First-principles data

## tetragonal Ir$_5$In$_2$Sn$_5$ (space group I4mm, tetragonal)
r2SCAN results
energy above the ground-state hull: 29 meV per atom
cohesive energy: 4.99 eV/atom
Fermi-level density of states: 0.54 per eV per atom
bare Sommerfeld coefficient: 15.4 mJ/(mol K²)
D$_{calc}$: 12.4 g/cm³
heat of formation with spin-orbit effects included: -0.244 eV/atom

## monoclinic Zn$_2$InGa$_8$ (space group Cm, monoclinic)
r2SCAN results
energy above the ground-state hull: 64 meV per atom
cohesive energy: 2.49 eV/atom
Fermi-level density of states: 0.30 per eV per atom
bare Sommerfeld coefficient: 7.9 mJ/(mol K²)
D$_{calc}$: 6.41 g/cm³

## cubic ScNiAuIn (space group F$\bar{4}$3m, cubic)
r2SCAN results
energy above the ground-state hull: 101 meV per atom
cohesive energy: 4.13 eV/atom
Fermi-level density of states: 0.55 per eV per atom
bare Sommerfeld coefficient: 5.20 mJ/(mol K²)
D$_{calc}$: 10.03 g/cm³
heat of formation with spin-orbit effects included: -0.524 eV/atom

## MnNi6Al (space group P4/mmm)
r2SCAN results
energy above the ground-state hull: 8 meV per atom
cohesive energy: 4.65 eV/atom
Fermi-level density of states: 0.49 per eV per atom
bare Sommerfeld coefficient: 9.20 mJ/(mol K²)
D$_{calc}$: 8.14 g/cm³

## tetragonal YIrAs (space group I4$_1$md, tetragonal)
r2SCAN results
energy above the ground-state hull: 97 meV per atom
cohesive energy: 5.82 eV/atom
Fermi-level density of states: 0.42 per eV per atom
bare Sommerfeld coefficient: 2.97 mJ/(mol K²)
D$_{calc}$: 9.82 g/cm³
heat of formation with spin-orbit effects included: -1.103 eV/atom

## orthorhombic Y$_3$Ag$_2$Sn (space group Cmmm, orthorhombic)
r2SCAN results
energy above the ground-state hull: 91 meV per atom
cohesive energy: 4.03 eV/atom
Fermi-level density of states: 0.79 per eV per atom
bare Sommerfeld coefficient: 11.10 mJ/(mol K²)
D$_{calc}$: 6.68 g/cm³
heat of formation with spin-orbit effects included: -0.473 eV/atom

## tetragonal LaYAg$_2$Sb$_4$ (space group P4mm, tetragonal)
r2SCAN+rVV10 results
energy above the ground-state hull: 5 meV per atom
cohesive energy: 4.05 eV/atom
Fermi-level density of states: 0.21 per eV per atom
bare Sommerfeld coefficient: 3.92 mJ/(mol K²)
D$_{calc}$: 7.63 g/cm³
heat of formation with spin-orbit effects included: -0.788 eV/atom

## Sc3CuN (space group Cmcm)
r2SCAN results
energy above the ground-state hull: 67 meV per atom
cohesive energy: 5.09 eV/atom
Fermi-level density of states: 0.49 per eV per atom
bare Sommerfeld coefficient: 5.80 mJ/(mol K²)
D$_{calc}$: 4.32 g/cm³